DFT results

| crystal | space group | method | remark | result |
|---|---|---|---|---|
| monoclinic Ni₃Co₂ | No. 12 | HSE06 | doubtful: the cell isn't fully relaxed | cell volume 115.5 Å³; number of atoms in the cell 10; volume per atom 11.55 Å³ |
| hexagonal SnInSr | No. 186 | PBEsol | - | unit cell volume 174.8 Å³; number of atoms in the cell 6 |
| rhombohedral ordered Sc₀.₂Ga₀.₄Al₀.₄N | No. 160 | SevenNet-l3i5 (machine-learned potential) | - | unit cell volume (hexagonal axes, 30 atoms) 357.2 Å³ |
| Tl2SbBi | P-4m2 | LDA | - | volume of the conventional unit cell 146.8 Å³; number of atoms in the cell 4 |
| monoclinic K₂BrCl₅ | No. 11 | r²SCAN+rVV10 | - | cell volume V 433.0 Å³; number of formula units Z 2 |
| tetragonal Fe₂Ba₄Te₄I₅ | No. 87 | r²SCAN+rVV10 | - | unit cell volume (Z = 2) 1130 Å³ |
| AlN | R3m | r2SCAN | - | volume of the unit cell (hexagonal axes) 312.1 Å³; number of formula units Z 15 |
| rhombohedral Ge₂Sb₂S₂Te₃ | No. 160 | r²SCAN+rVV10 | - | unit cell volume (hexagonal axes, 27 atoms) 735.8 Å³; volume per atom 27.25 Å³ |
| NiAs-type magnesium monosulfide | - | LDA | - | cell volume V 68.85 Å³; number of atoms in the cell 4 |
| SrPbHf2O6 | Imm2 | BEEF-vdW | - | conventional cell volume 282.9 Å³; number of atoms in the cell 20; volume per atom 14.14 Å³ |
| cubic Ga₃In₂Bi₃O₁₂ | No. 230 | r2SCAN | - | unit-cell volume 2115 Å³; number of formula units Z 8 |
| TaZn3 | Pm-3m | PET-OMAD-S (machine-learned potential) | - | volume of the unit cell 57.82 Å³; number of atoms in the cell 4 |
| ScZrSnC | P-6m2 | r2SCAN | - | cell volume V (Z = 2) 145.0 Å³ |
| TiTa6 | R-3 | vdW-DF-cx | - | unit cell volume (hexagonal axes, 21 atoms) 369.4 Å³ |
| Heusler Ni2HfAl | Fm-3m | PBEsol | - | unit cell volume (16 atoms) 218.4 Å³; volume per atom 13.65 Å³ |
| Ti5Al2C3 | R-3m | PET-MAD-S 1.6 (machine-learned potential) | - | cell volume (hexagonal axes) 396.6 Å³; number of formula units Z 3; volume per atom 13.22 Å³ |
| BaCaMgP2 | Cmc21 | HSE06 | - | volume of the unit cell (20 atoms) 529.2 Å³ |
| monoclinic TlPmSe₂O₈ | No. 12 | r2SCAN | - | conventional cell volume (Z = 2) 452.2 Å³ |
| LiRaF3 | Pm-3m | r²SCAN+rVV10 | - | cell volume (5 atoms) 66.50 Å³; volume per atom 13.30 Å³ |
| tetragonal RuNi | No. 123 | WC | - | unit-cell volume 23.99 Å³; number of atoms in the cell 2 |
| NaCl-type magnesium selenide | - | r²SCAN+rVV10 | - | unit cell volume 162.3 Å³; number of atoms in the cell 8; volume per atom 20.29 Å³ |
| CuIn4 | Im-3m | r2SCAN | - | cell volume 241.8 Å³; number of formula units Z 2 |
| orthorhombic K₆O₂ClBr | No. 65 | r2SCAN | - | conventional cell volume 548.3 Å³; number of formula units Z 2 |
| Mg2NiO3 | P63/mmc | r²SCAN+U | - | unit cell volume 111.6 Å³; number of atoms in the cell 12 |
| tetragonal W₃B₄ | No. 115 | r2SCAN | - | cell volume V 67.69 Å³; number of formula units Z 1; volume per atom 9.670 Å³ |
| monoclinic PdYCa | No. 12 | r2SCAN | - | volume of the unit cell (12 atoms) 355.9 Å³; volume per atom 29.66 Å³ |
| tetragonal ZnPd₄La₂P₃ | No. 115 | r2SCAN | - | unit cell volume 181.0 Å³; number of formula units Z 1; volume per atom 18.10 Å³ |
| orthorhombic VWNb₂O₈ | No. 35 | PBEsol | not the ground state | conventional cell volume (Z = 2) 265.2 Å³ |
| Ir6Pt | C2/m | PBEsol | - | unit cell volume 198.6 Å³; number of atoms in the cell 14; volume per atom 14.18 Å³ |
| PtCu3 | Pm-3m | vdW-DF-cx | - | cell volume V 49.88 Å³; number of atoms in the cell 4 |
| hexagonal ordered V₅Ge₁.₅Si₁.₅ | No. 189 | SevenNet-0 (machine-learned potential) | - | volume of the conventional unit cell (16 atoms) 219.4 Å³ |
| hexagonal Ni₂CuAgO₄ | No. 187 | PBEsol | - | conventional cell volume (Z = 1) 84.94 Å³; volume per atom 10.62 Å³ |